r²SCAN+rVV10 run on hexagonal AlGaTe2 (P-6m2, hexagonal) finished: C11 = 78.7 GPa, C12 = 21.0 GPa, C13 = 9.0 GPa, C33 = 27.8 GPa, C44 = 8.7 GPa
r²SCAN run on Ti2CuZn3 (Pmm2) finished: C44 = 89.2 GPa, C55 = 57.3 GPa, C66 = 60.1 GPa
r²SCAN run on orthorhombic ZnNiSr6 (Amm2, orthorhombic) (remark: elastically unstable) finished: C44 = 2.4 GPa, C55 = -4.9 GPa, C66 = 8.9 GPa
r²SCAN run on hexagonal AgMg5Ca3 (P-62m, hexagonal) finished: C11 = 46.6 GPa, C12 = 20.3 GPa, C13 = 29.4 GPa, C33 = 35.7 GPa, C44 = 25.9 GPa
r²SCAN+U run on monoclinic TiCu3O4 (C2/m, monoclinic) finished: C44 = 45.7 GPa, C55 = 14.5 GPa, C66 = 26.7 GPa, C15 = 39.2 GPa, C25 = 8.6 GPa, C35 = 15.3 GPa
r²SCAN+rVV10 and r²SCAN run on tetragonal SnGaCuSe4 (I-4, tetragonal) finished: C16 = -0.4 GPa
r²SCAN run on cubic SnIrRuSc (F-43m, cubic) finished: C11 = 330 GPa, C12 = 132 GPa, C44 = 116 GPa
r²SCAN run on hexagonal AlTaZrC (P6_3mc, hexagonal) finished: C11 = 328 GPa, C12 = 80.5 GPa, C13 = 104 GPa, C33 = 278 GPa, C44 = 131 GPa
r²SCAN run on La7Rh4Ir (Cm) finished: C11 = 92.0 GPa, C12 = 51.6 GPa, C13 = 41.2 GPa, C22 = 93.4 GPa, C23 = 39.0 GPa, C33 = 86.1 GPa
r²SCAN run on tetragonal InZnSr4 (P4/mmm, tetragonal) finished: C11 = 39.6 GPa, C12 = 8.1 GPa, C13 = 12.8 GPa, C33 = 28.1 GPa, C44 = 13.4 GPa, C66 = 16.2 GPa
r²SCAN+rVV10 run on triclinic As2OS2 (P1, triclinic) finished: C11 = 40.3 GPa, C12 = 2.0 GPa, C13 = 14.2 GPa, C22 = 46.9 GPa, C23 = 10.4 GPa, C33 = 52.3 GPa
r²SCAN+U run on orthorhombic KVH2P2O6 (Cmc2_1, orthorhombic) finished: C11 = 186 GPa, C12 = 59.7 GPa, C13 = 23.9 GPa, C22 = 171 GPa, C23 = 24.3 GPa, C33 = 46.3 GPa
r²SCAN run on CaLa6In5 (Immm) finished: C11 = 81.7 GPa, C12 = 43.4 GPa, C13 = 17.2 GPa, C22 = 47.1 GPa, C23 = 39.5 GPa, C33 = 75.7 GPa
r²SCAN run on monoclinic Ga3ZnZr3 (C2/m, monoclinic) finished: C46 = -1.6 GPa
r²SCAN run on SrPd2In5 (Immm) finished: C44 = 30.3 GPa, C55 = 26.8 GPa, C66 = 35.4 GPa
r²SCAN+rVV10 run on monoclinic BiAgSrTe3 (P2_1/m, monoclinic) finished: C46 = -0.7 GPa
r²SCAN+rVV10 run on C12H13CdNO6S2 (P21) finished: C44 = 7.4 GPa, C55 = 5.2 GPa, C66 = 2.8 GPa, C15 = 0.5 GPa, C25 = 0.4 GPa, C35 = 0.3 GPa
r²SCAN run on trigonal BaGeTeO6 (P-31c, trigonal) finished: C11 = 233 GPa, C12 = 99.6 GPa, C13 = 53.8 GPa, C33 = 133 GPa, C44 = 38.2 GPa, C15 = 18.6 GPa
r²SCAN run on monoclinic Re2BiO6 (C2/c, monoclinic) finished: C11 = 293 GPa, C12 = 91.1 GPa, C13 = 57.5 GPa, C22 = 261 GPa, C23 = 179 GPa, C33 = 326 GPa
r²SCAN+rVV10 run on monoclinic C7H7ClN2 (Cc, monoclinic) finished: C46 = -5.2 GPa
r²SCAN+U and HSE06 run on BaNiFeF7 (Cc) finished: C46 = 2.6 GPa
r²SCAN run on monoclinic Au2Mg3Y2 (C2/m, monoclinic) finished: C44 = 48.7 GPa, C55 = 25.6 GPa, C66 = 45.3 GPa, C15 = -2.3 GPa, C25 = -0.7 GPa, C35 = 6.5 GPa
r²SCAN+U run on triclinic Ni6OF11 (P1, triclinic) finished: C44 = 45.8 GPa, C55 = 63.4 GPa, C66 = 85.3 GPa, C14 = 11.6 GPa, C15 = 0.2 GPa, C16 = 0.6 GPa
r²SCAN run on hexagonal InYO3 (P6_3/mmc, hexagonal) finished: C11 = 251 GPa, C12 = 134 GPa, C13 = 114 GPa, C33 = 213 GPa, C44 = 71.7 GPa
r²SCAN+rVV10 run on C20H20CdN2O8 (P-1) finished: C45 = -5.4 GPa, C46 = -1.5 GPa, C56 = -0.4 GPa
r²SCAN run on MgGaF5 (C2221) finished: C44 = 58.5 GPa, C55 = 71.5 GPa, C66 = 39.7 GPa
r²SCAN run on Ti2Rh2In3 (R-3m) finished: C11 = 195 GPa, C12 = 102 GPa, C13 = 74.9 GPa, C33 = 200 GPa, C44 = 31.8 GPa, C14 = -10.1 GPa
r²SCAN run on monoclinic Mo3Bi2O12 (C2/c, monoclinic) finished: C11 = 98.4 GPa, C12 = 13.1 GPa, C13 = 39.9 GPa, C22 = 76.5 GPa, C23 = 34.6 GPa, C33 = 103 GPa
r²SCAN run on Ga2O(PO4) (P-1) finished: C45 = 2.2 GPa, C46 = -12.9 GPa, C56 = -8.2 GPa
r²SCAN run on orthorhombic Sc2YSi4 (Immm, orthorhombic) finished: C11 = 218 GPa, C12 = 74.8 GPa, C13 = 41.4 GPa, C22 = 162 GPa, C23 = 43.8 GPa, C33 = 244 GPa
r²SCAN+rVV10 run on monoclinic La4N2Te2S (C2/m, monoclinic) finished: C46 = -0.2 GPa
r²SCAN+rVV10 run on monoclinic C8H7ClFNO (Cc, monoclinic) finished: C11 = 16.1 GPa, C12 = 17.9 GPa, C13 = 11.0 GPa, C22 = 27.0 GPa, C23 = 5.6 GPa, C33 = 23.0 GPa